At the r2SCAN level, tetragonal Ga₂PtRhSr [P4/nmm, no. 129] shows a unscreened plasma energy of free electrons of 4.42 eV, a least unscreened plasma energy over polarisations of 3.15 eV, a lowest plasmon of 12.60 eV, a plasmonic quality −ε1/ε2 at 633 nm of 0.44, a sunlight absorbed by an opaque piece of 38 % and a daylight through a 10 nm film of 26 %.

At the r2SCAN+rVV10 level, tetragonal La₂Sc₂CBi₂ [I4/mmm, no. 139] shows a resistivity times mean free path along worst axis of 29.6 ×10⁻¹⁶ Ω m² and a spin polarisation of current of 8 %.

At the a dielectric-dependent hybrid + spin-orbit coupling level, a β-(AlₓGa₁₋ₓ)₂O₃ (x = 0.375)/β-AlGaO₃ heterostructure on a (2̄01) β-Ga₂O₃ substrate (remark: this method failed a lab check: barrier for holes) shows a hole barrier from the first layer into the second of 0.062 eV.

Measurements on Fe0.6Rh0.4 (alloy) find a saturation moment per atom of 2.26 μB (0 K). At the r2SCAN level, monoclinic Rh₂Fe₃ [C2/m, no. 12] shows a magnetic moment of 2.21 μB/atom.

According to r2SCAN+U, blödite-type Na₂Fe(SO₄)₂·4H₂O has an other spins edge below the valence band top of 1.24 eV and an other spins edge above the conduction band bottom of 0.28 eV.

At the r2SCAN level, Ni3AlSn [P2/m] shows a volume of 13.5 Å³/atom.

According to PET-OMat-S (machine-learned potential), trigonal Co₂NiGe₂ [P3m1, no. 156] has a lowest optical phonon at the zone centre (negative if imaginary) of 92.95 cm⁻¹.

According to r2SCAN with HSE06 band edges, a largely disordered LaNb gate on a-ZrO₂, with 4.5 O/nm² at the interface (remark: a learned potential made the glass; doubtful) has a hole barrier of 4.408 eV.

According to LDA+SOC, trigonal Ga₃PAs₂ [P3m1, no. 156] (+0.5% uniaxial strain along [0001]) has a calculated band gap of 0.52 eV.

At the GW (G0W0 from r2SCAN) level, chalcopyrite SnMgSb₂ shows a calculated least direct gap of 1.13 eV, a quasiparticle weight at valence top of 0.75, a quasiparticle weight at conduction bottom of 0.77, a calculated band gap with spin-orbit coupling of 0.95 eV and a calculated least direct gap with spin-orbit coupling of 0.95 eV.

As measured, Ag2Te (P21/c) has a band gap of 0.02 eV. At the r2SCAN level, orthorhombic Ag₂Te [P2₁2₁2₁, no. 19] shows a calculated band gap with spin-orbit coupling of 0.00 eV.

According to r2SCAN, tetragonal Ru₄TaZr₅ [P4/mmm, no. 123] has a permittivity at 633 nm (ε1) of 2.0 and a permittivity at 633 nm (ε2) of 24.

At the r2SCAN level, rhombohedral PuPt₃K₂O₁₂ [R3̄m, no. 166] shows a states at Fermi level with spin-orbit coupling of 0.15 per eV per atom.

At the r2SCAN+rVV10 level, SiO₂ (100) [P4₁2₁2]/Cu₂ZnGeSe₄ (101) shows a shortest distance across of 1.79 Å.

According to Boltzmann equation in r2SCAN, with Al's mass set to 69.7, MgGaAlO4 [P4122] (temperature: 300, mass of: Al, mass: 69.7) has a mean lattice thermal conductivity at 300 K by the Boltzmann equation in r2SCAN, with one element's mass changed of 32.43 W/(m K), a lattice thermal conductivity in its best direction at 300 K by the Boltzmann equation in r2SCAN, with one element's mass changed of 33.65 W/(m K), a lattice thermal conductivity in its worst direction at 300 K by the Boltzmann equation in r2SCAN, with one element's mass changed of 31.82 W/(m K), a ratio of the best direction's lattice thermal conductivity to the worst's at 300 K by the Boltzmann equation in r2SCAN, with one element's mass changed of 1.06, a mean lattice thermal conductivity with one isotope of each element at 300 K by the Boltzmann equation in r2SCAN, with one element's mass changed of 32.72 W/(m K) and a mean width of the phonons, as a share of their frequency, at 300 K by the Boltzmann equation in r2SCAN, with one element's mass changed of 0.81 %.

According to r2SCAN+rVV10, monoclinic U₂ScCs₃Se₆ [C2/m, no. 12] has a states at the Fermi level per eV per atom of its element (Sc 3d) of 0.024, a states at the Fermi level per eV per atom of its element (U 6d) of 0.019, a states at the Fermi level per eV per atom of its element (U 5f) of 0.36 and a states at the Fermi level per eV per atom of its element (Se 4p) of 0.010.

At the r2SCAN level, cubic AlMo [Fd3̄m, no. 227] shows a states at the Fermi level per eV per atom of its element (Mo 4d) of 0.34 and a states at the Fermi level per eV per atom of its element (Al 3p) of 0.093.

At the r2SCAN level, cubic Rh₅AuSe₈ [F4̄3m, no. 216] shows a nearest neighbours (Rh–Se) of 2.43 Å and a nearest neighbours (Au–Se) of 2.52 Å.

According to r2SCAN+rVV10 with HSE06 band edges, a missing Pd atom in monoclinic PdGeS₃ [C2/m, no. 12] has a transition level above valence band (+2/+1) of 0.02 eV, a transition level below conduction band (+2/+1) of 2.21 eV, a transition level above valence band (+1/0) of 0.44 eV, a transition level below conduction band (+1/0) of 1.79 eV, a transition level above valence band (0/-1) of 0.81 eV and a transition level below conduction band (0/-1) of 1.41 eV.

At the r2SCAN level, Cs2Li2TiO4 [P-1] shows a rms displacement at 298 K (Cs, a) of 0.132 Å, a rms displacement at 298 K (Cs, b) of 0.133 Å, a rms displacement at 298 K (Cs, c) of 0.145 Å, a rms displacement at 298 K (Li, a) of 0.122 Å, a rms displacement at 298 K (Li, b) of 0.118 Å and a rms displacement at 298 K (Li, c) of 0.131 Å.

At the r2SCAN level, monoclinic ZnMgBa [C2/m, no. 12] shows a reflectance (450 nm) of 60 %, a reflectance (550 nm) of 49 %, a reflectance (633 nm) of 52 % and a reflectance (650 nm) of 53 %.

At the r2SCAN+rVV10 level, Te3Se [Cmmm] shows a formation energy of 0.09 eV/atom.

At the r2SCAN level, monoclinic AgSr₂ [C2/m, no. 12] shows a mean Bader basin volume (Sr) of 34.6 Å³ and a mean Bader basin volume (Ag) of 50.6 Å³.

According to r2SCAN shifted to the HSE06 gap, trigonal K₃TlSe₂O₈ [P3̄m1, no. 164] has an onset of direct absorption at 1 per μm of 5.13 eV, a calculated onset above band gap of 0.33 eV, an onset of direct absorption at 10 per μm of 5.22 eV, a direct absorption at 589 nm of 0.00 per μm and an efficiency of an ideal solar cell 0.5 μm thick by direct absorption of 0.0 %.